DFT results

Task: estimate the r2SCAN+rVV10 result for ZnGe2Br6 in C2/c, No. 15.
Answer: Ge quadrupolar coupling magnitude 24.8 MHz and highest NQR transition frequency for Ge 4.12 MHz

Task: estimate the r2SCAN+U result for CoRuAsO6 in P-31c, No. 163.
Answer: Ru quadrupolar coupling magnitude 38.3 MHz, highest NQR transition frequency for Ru 11.5 MHz, As-site V_zz 1.88 ×10²¹ V/m², electric field gradient asymmetry η at the arsenic nucleus 0.59, As quadrupolar coupling magnitude 14.1 MHz and highest NQR transition frequency for As 7.46 MHz

Task: estimate the r²SCAN result for ZrTiIr2 in Cmcm, No. 63.
Answer: Ti quadrupolar coupling magnitude 12.7 MHz and highest NQR transition frequency for Ti 2.71 MHz

Task: estimate the r²SCAN result for CsHgBeF6 in C2, No. 5.
Answer: Be quadrupolar coupling magnitude 0.187 MHz and highest NQR transition frequency for Be 0.101 MHz

Q: What does r²SCAN give for GdNiGe3 in Cmmm?
A: The Ni quadrupolar coupling magnitude is 14.4 MHz and the highest NQR transition frequency for Ni is 7.22 MHz.

Q: What does r2SCAN+U give for La2CuFeO6 in R-3, No. 148?
A: The O quadrupolar coupling magnitude is 4.71 MHz and the highest NQR transition frequency for O is 1.41 MHz.

Q: What does r2SCAN+rVV10 give for SrInAlTe4 in P4/nbm?
A: The In quadrupolar coupling magnitude is 63.8 MHz, the highest NQR transition frequency for In is 10.6 MHz, the Al-site V_zz is -0.197 ×10²¹ V/m², the electric field gradient asymmetry η at the aluminum nucleus is 0.00, the Al quadrupolar coupling magnitude is 0.700 MHz and the highest NQR transition frequency for Al is 0.210 MHz.

Q: What does r2SCAN+rVV10 give for C12H8Br2O4S2 in C2/c, No. 15?
A: The Br quadrupolar coupling magnitude is 592 MHz and the highest NQR transition frequency for Br is 296 MHz.

Q: What does r²SCAN give for Cr4GaGeN2 in P-6m2, No. 187?
A: The Ge quadrupolar coupling magnitude is 74.2 MHz, the highest NQR transition frequency for Ge is 12.3 MHz, the N-site V_zz is 0.53 ×10²¹ V/m², the electric field gradient asymmetry η at the nitrogen nucleus is 0.01, the N quadrupolar coupling magnitude is 0.262 MHz and the highest NQR transition frequency for N is 0.197 MHz.

Task: estimate the r²SCAN result for Sr8Ca2La in C2/m, No. 12.
Answer: La quadrupolar coupling magnitude 8.69 MHz and highest NQR transition frequency for La 1.79 MHz

Task: estimate the r²SCAN result for MgPt7Ge2 in I4/mmm, No. 139.
Answer: Ge quadrupolar coupling magnitude 5.34 MHz and highest NQR transition frequency for Ge 0.889 MHz

Q: What does r²SCAN give for LaCoRu in Imma, No. 74?
A: The Co quadrupolar coupling magnitude is 37.6 MHz, the highest NQR transition frequency for Co is 8.05 MHz, the Ru-site V_zz is -9.38 ×10²¹ V/m², the electric field gradient asymmetry η at the ruthenium nucleus is 0.81, the Ru quadrupolar coupling magnitude is 104 MHz and the highest NQR transition frequency for Ru is 28.5 MHz.

Task: estimate the r²SCAN result for BaCu2 in I41/amd.
Answer: Cu quadrupolar coupling magnitude 28.1 MHz and highest NQR transition frequency for Cu 14.0 MHz

Task: estimate the r2SCAN+rVV10 result for C4H14Cl4CuN2 in P2_1/c, No. 14.
Answer: Cu quadrupolar coupling magnitude 51.5 MHz and highest NQR transition frequency for Cu 25.8 MHz

Task: estimate the r²SCAN result for Sr2NiSbN in P4/mmm, No. 123.
Answer: Ni quadrupolar coupling magnitude 5.29 MHz, highest NQR transition frequency for Ni 2.64 MHz, Sb-site V_zz 37.0 ×10²¹ V/m², electric field gradient asymmetry η at the antimony nucleus 0.00, Sb quadrupolar coupling magnitude 486 MHz and highest NQR transition frequency for Sb 146 MHz

Q: What does r2SCAN+rVV10 give for SrCaN in R3m?
A: The Ca quadrupolar coupling magnitude is 1.60 MHz, the highest NQR transition frequency for Ca is 0.342 MHz, the N-site V_zz is 1.11 ×10²¹ V/m², the electric field gradient asymmetry η at the nitrogen nucleus is 0.00, the N quadrupolar coupling magnitude is 0.551 MHz and the highest NQR transition frequency for N is 0.413 MHz.